Computed values

We ran DFT (PBE) on an isolated sheet of SnBi$_2$Te$_4$ and found that its computed E$_g$ (direct) is 0.998 eV.

We ran DFT (PBE) on Be$_2$BC [R$\bar{3}$m] and found that its E$_{form}$ is 0.00 eV per atom.

We ran DFT (r2SCAN) on Cu$_2$NiO$_3$ [C2/c] and found that its density is 6.73 g cm⁻³, its decomposition energy (negative if stable) is 41 meV atom⁻¹ and its E$_{coh}$ is 4.35 eV per atom.

We ran EAM (force field) on NiAl [P4/mmm] (using the TiAl cell parameters) and found that its lowest zone-centre optic mode frequency (negative when imaginary) is 92.37 cm^-1.

We ran SCAN on ordered Si$_{0.5}$Ge$_{0.5}$O$_2$ [P1] (external pressure of 4 GPa) and found that its hole effective mass (harmonic mean over directions) is 2.333 m0.

When CsNO$_2$ [Cm] is calculated with r2SCAN+rVV10, the magnetization M is 0.00 μ_B/atom.

We ran DFT (r2SCAN) on RbTlI$_3$Br [I4mm] (remark: without LO-TO splitting) and found that its ω$_{max}$(Γ) is 167 cm^-1.

When Ga2Se3 [I-4m2] is calculated with r2SCAN+rVV10, the E$_{form}$ is -0.58 eV per atom. In experiments on Ga2Se3 (cubic, F-43m), the formation enthalpy is -408.8 kJ/mol (298 K).

We ran PBE with independent particles and HSE06's gap, where absorption reaches 1 per μm on Cs2AgP [Cmcm] (gap: HSE06, wavelength: 589, thickness: 500) and found that its E(α = 1 μm⁻¹) is 1.94 eV.

We ran r2SCAN+rVV10 on CsZnAs [P6$_3$/mmc] (remark: without LO-TO splitting) and found that its ω$_{max}$(Γ) is 237 cm^-1.

When Pb2SeBr2 [Pnma] is calculated with r2SCAN+rVV10, the frequency of the lowest Γ-point optical mode is 24 cm^-1, the highest optical phonon frequency for q → 0 including the nonanalytic term is 163 cm^-1 and the average polar-mode frequency ⟨ω⟩ is 55 cm^-1.

We ran the Bethe-Salpeter equation (on r2SCAN's bands, from G0W0's gap) on Na$_3$PO$_2$S$_2$ [Fmm2] (gap: G0W0) and found that its computed excitation energy of the lowest bright exciton (using the G0W0 quasiparticle gap) is 5.11 eV.

When CaMnPb [P$\bar{6}$2m] is calculated with DFT (r2SCAN), the density is 6.55 g cm⁻³, the decomposition energy (negative if stable) is 60 meV atom⁻¹, the E$_{coh}$ is 3.09 eV per atom and the DOS at the Fermi level is 0.05 per eV per atom.

We ran hybrid DFT (HSE06) on K3As [P63/mmc] and found that its computed direct band gap is 0.79 eV.

When Mo$_5$SiP$_2$ [I4/mcm] is calculated with DFT (PBE), the density is 8.38 g cm⁻³, the decomposition energy (negative if stable) is 115 meV atom⁻¹, the E$_{coh}$ is 5.77 eV per atom and the DOS at the Fermi level is 0.99 per eV per atom.

We ran PBE+D3(BJ) on Sr2TeSe [P4/mmm] and found that its SrSe–SrTe mixing energy (Fm$\bar{3}$m endmembers as reference) is 27.75 meV atom⁻¹.